DFT (r2SCAN) gives orthorhombic RhRu7 (Cmm2) a unit cell volume of 216.2 Å³, a number of atoms in the cell of 16 and a volume per atom of 13.51 Å³.

PET-OMAD-S (machine-learned potential) predicts that wurtzite GaP (P63mc) has a unit cell volume of 80.43 Å³ and a number of formula units Z of 2.